Calculations on CaCu2Al3 (space group Cmcm) with r2SCAN yield a unscreened plasma energy of free electrons of 3.22 eV, a least unscreened plasma energy over polarisations of 2.29 eV, a lowest plasmon of 13.50 eV, a sunlight absorbed by an opaque piece of 41 %, a daylight through a 10 nm film of 14 % and a width of hyperbolic range of 0.00 eV.
With r2SCAN, we obtain for BaGeZn (space group P6$_{3}$/mmc, #194) a unscreened plasma energy of free electrons of 1.57 eV, a least unscreened plasma energy over polarisations of 0.89 eV, a lowest plasmon of 10.62 eV, a plasmonic quality −ε1/ε2 at 633 nm of 0.04, a sunlight absorbed by an opaque piece of 56 % and a daylight through a 10 nm film of 42 %.
Calculations on GePd$_{2}$Sc$_{2}$ (space group C2/c, #15) with r2SCAN yield a unscreened plasma energy of free electrons of 2.32 eV, a least unscreened plasma energy over polarisations of 2.02 eV, a lowest plasmon of 13.76 eV, a plasmonic quality −ε1/ε2 at 633 nm of 0.15, a sunlight absorbed by an opaque piece of 45 % and a daylight through a 10 nm film of 30 %.
With r2SCAN, we obtain for Ga$_{2}$PdV (space group P4/mmm, #123) a unscreened plasma energy of free electrons of 2.98 eV, a least unscreened plasma energy over polarisations of 2.71 eV, a lowest plasmon of 16.29 eV, a sunlight absorbed by an opaque piece of 45 %, a daylight through a 10 nm film of 18 % and a width of hyperbolic range of 0.00 eV.